First-principles data

Within r²SCAN+rVV10, GaMn2Mo (Fm-3m) (remark: doubtful) is found to have a volume of the conventional unit cell of 227.2 Å³ and a number of atoms in the cell of 16.
As2KMg2Rb (P4mm) was studied in LDA, where its unit-cell volume equals 156.0 Å³ and its number of formula units Z equals 1.
Within r²SCAN+rVV10, As2CaMg5Sb2 (P-3m1) is found to have a unit cell volume of 244.6 Å³, a number of atoms in the cell of 10 and a volume per atom of 24.46 Å³.
Within GGA-PBE, L12 Al3Sc is found to have a conventional cell volume of 69.24 Å³, a number of formula units Z of 1 and a volume per atom of 17.31 Å³.
Ag2Hg5V (I4/mmm) was studied in GGA-PBEsol, where its cell volume equals 305.8 Å³, its number of formula units Z equals 2 and its volume per atom equals 19.11 Å³.
Within LDA+U, DyMn2Si2 (I4/mmm) (remark: doubtful: the cell isn't fully relaxed) is found to have a cell volume V of 148.9 Å³ and a number of formula units Z of 2.
Within GGA-PBEsol, InGaAl2S6 (R3) is found to have a conventional cell volume (hexagonal axes, 30 atoms) of 551.7 Å³.
CdCu2GeS3Se (Cm) was studied in r²SCAN, where its volume of the conventional unit cell (16 atoms) equals 328.8 Å³ and its volume per atom equals 20.55 Å³.
AlO3PSr3 (P63/mmc) was studied in r²SCAN, where its unit-cell volume (16 atoms) equals 346.0 Å³ and its volume per atom equals 21.63 Å³.
Within r²SCAN+U, Ac3CeK4O8 (R-3m) is found to have a cell volume V (hexagonal axes, Z = 3) of 941.8 Å³ and a volume per atom of 19.62 Å³.
Within N12, Eu2FeH6 (Fm-3m) is found to have a cell volume V (36 atoms) of 368.1 Å³.
Nowotny–Juza AsLiZn was studied in SCAN, where its cell volume (12 atoms) equals 203.5 Å³.
Mo2P3 (P-6m2) was studied in r²SCAN, where its unit-cell volume equals 155.4 Å³ and its number of atoms in the cell equals 10.
Within revTPSS, AlAuLaPt (R3m) is found to have a unit-cell volume (hexagonal axes, Z = 3) of 255.5 Å³.
Within r²SCAN, Na5ScO2F4 (P-3m1) is found to have a conventional cell volume (12 atoms) of 142.2 Å³ and a volume per atom of 11.85 Å³.
BGaNP (Pm) was studied in GGA-PBE, where its unit cell volume equals 97.69 Å³ and its number of atoms in the cell equals 8.
CFe3Li (Pm-3m) was studied in GGA-PBEsol, where its unit cell volume (5 atoms) equals 52.03 Å³.
Within r²SCAN+rVV10, Ge2P3PbW6 (Cmm2) is found to have a unit cell volume of 375.2 Å³, a number of atoms in the cell of 24 and a volume per atom of 15.63 Å³.
SeZr3 (P42/n) was studied in r²SCAN+D4, where its unit-cell volume equals 655.7 Å³ and its number of atoms in the cell equals 32.
Within r²SCAN, GaNTi (P4/mmm) is found to have a cell volume (9 atoms) of 120.5 Å³ and a volume per atom of 13.39 Å³.
Within GGA-PBEsol, Al5CoSc (P4/mmm) is found to have a cell volume (Z = 1) of 110.7 Å³ and a volume per atom of 15.81 Å³.
Within TM, Sr3VPO8 (R3m) is found to have a cell volume V (hexagonal axes) of 522.1 Å³ and a number of atoms in the cell of 39.
Ag9Li3Te2 (P21/m) was studied in r²SCAN, where its unit-cell volume (Z = 2) equals 569.0 Å³ and its volume per atom equals 20.32 Å³.
BeCrF5 (C2) was studied in r²SCAN+U, where its conventional cell volume (28 atoms) equals 354.8 Å³.